Crystal, Space group, Functional, Result
Ge2 Hf1 O8 Zr1, Pmmm, PBE, unit cell volume 138.5 Å³; number of atoms in the cell 12
Pb3HgO4, P4/mmm, r²SCAN+rVV10, unit cell volume 135.0 Å³; number of formula units Z 1
HfZrAlN3, P3m1, SevenNet-l3i5 (machine-learned potential), unit cell volume 65.48 Å³; number of atoms in the cell 6
SnMgSeTe, P63mc, r²SCAN+rVV10, unit cell volume 249.7 Å³; number of atoms in the cell 8
CaCu5-type SrCu5, -, r2SCAN, unit cell volume (Z = 1) 93.84 Å³
Ga1 S1, R-3m, r²SCAN+rVV10, unit cell volume (hexagonal axes) 259.3 Å³; number of atoms in the cell 12
B2 NbRu, Pm-3m, PBE, unit cell volume 31.83 Å³; number of atoms in the cell 2
Al1 Ga1 In6 P8, Amm2, PBEsol, unit cell volume 767.4 Å³; number of formula units Z 2; volume per atom 23.98 Å³
B2 Co1 La2 Ni1 Rh4, I4/mmm, PBEsol, unit cell volume 288.0 Å³; number of formula units Z 2
ordered In0.5Al0.5F2, P4/mbm, r²SCAN+rVV10, unit cell volume (12 atoms) 160.9 Å³; volume per atom 13.41 Å³
As4 Mg1 Mn4 Zn1, I-42m, r2SCAN, unit cell volume 418.4 Å³; number of formula units Z 2; volume per atom 20.92 Å³
Co4 Cu5, I4/mmm, MACE-MPA-0 (machine-learned potential), unit cell volume (18 atoms) 206.9 Å³
SrZn, Pnma, r²SCAN+rVV10, unit cell volume 246.7 Å³; number of formula units Z 4; volume per atom 30.84 Å³
HgSnS2, P-6m2, rev-vdW-DF2, unit cell volume (Z = 2) 255.0 Å³
CaPbTi2O6, I4mm, PBE, unit cell volume 268.0 Å³; number of atoms in the cell 20
Ba1 Bi2 In4, C2/m, N12, unit cell volume (Z = 2) 418.2 Å³